Calculations on the Mg0.6Hf0.4O1.4/InP interface with dielectric-dependent PBE0 (remark: a learned potential made the glass; this method failed its lab check) yield a calculated insulator bandgap E_g of 6.213 eV. With dielectric-dependent PBE0, we obtain for the B0.5Ti0.5O1.5N0.17/4H-SiC interface (remark: a learned potential made the glass) a calculated insulator bandgap E_g of 5.074 eV. Calculations on amorphous La0.7Hf0.3O1.41N0.16 on 4H-SiC with dielectric-dependent PBE0 (remark: a learned potential made the glass) yield a calculated insulator bandgap E_g of 4.604 eV.